Calculated properties

MgFeRh4Ga2 (P4/mmm) by r²SCAN => stiffness coefficient c11 338 GPa, stiffness coefficient c12 116 GPa, stiffness coefficient c13 135 GPa, stiffness coefficient c33 307 GPa, stiffness coefficient c44 112 GPa, stiffness coefficient c66 85.8 GPa
monoclinic Mg3IrZn8 (Cm, No. 8), V_Zn^{0} defect (site 2 of 4), 36 atoms per supercell, pure elements as reference by PET-OMat-S (machine-learned potential) => formation energy 0.70 eV
monoclinic BiScO4 (P2/c, No. 13) by r2SCAN with spin–orbit coupling => electrical conductivity per relaxation time σ/τ of the undoped material at 900 K 0.00069 ×10¹⁸ per Ω m s
monoclinic Ba3Zn3Al (C2/m, No. 12) by r²SCAN => Vzz at the Al nucleus 0.44 ×10²¹ V/m², asymmetry parameter of the electric field gradient at Al 0.96, magnitude of the Al quadrupole coupling constant 1.56 MHz, highest NQR transition frequency for Al 0.415 MHz
Pb2CdS3 (P-3m1), carriers: both by HSE06 with spin-orbit coupling where it matters, over all directions => electron effective mass m* 0.31 m_0
tetragonal Ta5Mn3 (P4/mmm, No. 123) by r²SCAN => lattice constant a 3.081 angstrom, lattice parameter c 12.80 angstrom, density 14.61 g cm⁻³, average nearest-neighbour interatomic distance 2.650 angstrom, shortest Ta–neighbor distance in the first coordination shell 2.648 angstrom, largest Ta–ligand distance in the first coordination shell 3.375 angstrom
KxNa1−xTaO3 (x = 0.5)/CaHfO3 on SrTiO3(001) by a dielectric-dependent hybrid with spin–orbit coupling => valence band step from CaHfO3 to K0.5Na0.5TaO3 0.049 eV, calculated bandgap of K0.5Na0.5TaO3 4.009 eV, calculated bandgap of CaHfO3 6.712 eV
Ba8Ni7SnF32 (P1) by r2SCAN+U => density 5.15 g cm⁻³, decomposition energy (negative if stable) 24 meV per atom
orthorhombic Sr3Zn9Al2 (Immm, No. 71) by r²SCAN => mean net atomic charge of Sr from Bader analysis 1.32 e, mean net atomic charge of Zn from Bader analysis -0.54 e, mean net atomic charge of Al from Bader analysis 0.47 e
tetragonal Ag2MgSiTe4 (I-42m, No. 121), V_Te defect by r2SCAN+rVV10 with HSE06 band edges (remark: further charges may be stable) => charge-state transition level (+2/+1) referenced to the VBM 0.18 eV, charge-state transition level (+2/+1) under the CBM 1.25 eV, charge-state transition level (+1/0) referenced to the VBM 0.43 eV, donor ionization energy (+1/0) 1.00 eV
orthorhombic Pt3Ag7 (Pmm2, No. 25) by EAM (force field) => frequency of the lowest Γ-point optical mode (negative values denote imaginary frequencies) 30.44 cm⁻¹
1T-PdSe2 by r2SCAN+rVV10 => Pd 4d partial density of states at the Fermi level per eV per Pd atom 0.31, Se 4p partial density of states at the Fermi level per eV per Se atom 0.39
triclinic Ba(AsF6)2 (P1, No. 1) by r2SCAN+rVV10 => distance to the convex hull 0.0 meV per atom, cohesion energy 4.04 eV per atom, density 4.05 g cm⁻³
α-CsReO4 (I41/amd), (001) surface, 11.0 Å film by LDA => calculated Eg 4.07 eV
tetragonal Ti2MnPt (P4/mmm, No. 123) by r²SCAN => average Bader volume of Ti 10.4 Å3, average Bader volume of Mn 16.0 Å3, average Bader volume of Pt 23.9 Å3
triclinic TcCCl7 (P-1, No. 2) by r2SCAN+rVV10 => atomic volume 24.0 Å^3/atom
rhombohedral Sr9As4S15 (R3m, No. 160) by r2SCAN+rVV10 shifted to the HSE06 gap => index of refraction at 589 nm for light polarized perpendicular to the c-axis 2.46, refractive index n in the crystallographic c direction at λ = 589 nm 2.42
triclinic C10H16BrN2O2S4Sb (P-1, No. 2) by r2SCAN+rVV10 => formation energy from the elements -0.19 eV per atom
amorphous In55Zn24Sn21 oxide by r2SCAN+rVV10 (remark: a learned potential made the glass) => Cahill-Pohl lower limit to the thermal conductivity at 300 K 0.90 W m⁻¹ K⁻¹, κ_min (Cahill-Pohl, high-T limit) 1.0 W m⁻¹ K⁻¹, speed of sound (longitudinal) 4.94 km/s, shear wave velocity 2.49 km/s
monoclinic Ti6PdAl3 (P21/m, No. 11) by r²SCAN => Ti 3d partial density of states at the Fermi level per eV per Ti atom 0.79, Pd 4d partial density of states at the Fermi level per eV per Pd atom 0.19, Al 3p partial density of states at the Fermi level per eV per Al atom 0.20
tetragonal MgRuSi (I4mm, No. 107) by r²SCAN => dip position in the reflection spectrum 540 nm, reflectivity at the dip 45 %
orthorhombic Mn3Si (Pmmn, No. 59) by r²SCAN => bulk modulus B 113 GPa
monoclinic Ca6Co3ScO12 (C2, No. 5) by r2SCAN+U => bulk modulus B 143 GPa
Ga2Al2AsSb3 (Fmm2) by HSE => calculated Eg 0.96 eV
rhombohedral BaPO3 (R3m, No. 160) by RS-DDH => calculated Eg 3.74 eV
GeI2/MoSe2 heterobilayer by r2SCAN+rVV10 with HSE06 band edges (remark: this method failed a lab check: barrier for holes) => valence band step from GeI2 to MoSe2 0.645 eV
monoclinic BiGaGeO5 (C2/c, No. 15) by r2SCAN shifted to the HSE06 gap => energy at which direct absorption first reaches 1 per micrometre 4.25 eV, calculated absorption onset relative to the band gap 0.43 eV, energy at which direct absorption first reaches 10 per micrometre 4.58 eV, direct-transition absorption coefficient α(589 nm) 0.00 per μm, maximum theoretical PV efficiency for a 0.5-micrometer-thick absorber (direct absorption only) 0.0 %
orthorhombic Cs2InSb (Amm2, No. 38) by r2SCAN+rVV10 => shortest In–Sb bond length 2.90 angstrom, shortest Cs–Sb bond length 3.90 angstrom, shortest Cs–In bond length 3.94 angstrom
trigonal Mg3PdCu2 (P-3m1, No. 164) by r²SCAN => reflectance at 450 nm 71 %, reflectance at 550 nm 72 %, reflectance at 633 nm 72 %, reflectance at 650 nm 73 %
Be2C (Fm-3m) by optB88-vdW => bulk modulus B 204 GPa
Cu (P6/mmm) by r²SCAN => 3d orbital population per Cu atom (occupied states) 9.8, normalized first moment of the occupied Cu 3d projected density of states about EF -2.98 eV
TaSn3S3Se5 (Pm) by PET-OMat-S (machine-learned potential) (remark: doubtful: it includes the strain energy of another functional's geometry) => formation energy from the elements -0.46 eV per atom